First-principles data

- Nb2CAs MAX phase: PBE+D3 unit cell volume 112.0 Å³, number of atoms in the cell 8
- tetragonal In3GaAs4 (indium gallium arsenide) (#115): LDA unit cell volume 210.0 Å³, number of formula units Z 1, volume per atom 26.25 Å³